[r²SCAN+rVV10] BaLaCuTe3 (Cmcm, no. 63): total magnetic moment = 0.00 μB per formula unit
[r²SCAN] TbAl2Ge2 (P-3m1, no. 164) (remark: other calculations of this phase find no net moment): total magnetic moment = 5.81 μB per formula unit
[vdW-DF-cx] Mn2NiMg3 (P4/mmm, no. 123) (remark: another spin order may be lower): total magnetic moment = 6.39 μB per formula unit
[r²SCAN] Co2PdNi2 (C2/m, no. 12) (remark: another spin order may be lower): total magnetic moment = 5.69 μB per formula unit
[PBEsol] Ta5VRe4 (P4/mmm, no. 123): total magnetic moment = 0.00 μB per formula unit
[PBE+U] NaNiOF2 (P-1): total magnetic moment = 0.00 μB per formula unit
[r²SCAN+U] La4Cr4O11 (Pm, no. 6): total magnetic moment = 0.00 μB per formula unit
[r²SCAN] Ca2MnWN4 (Pmn2_1, no. 31): total magnetic moment = 0.00 μB per formula unit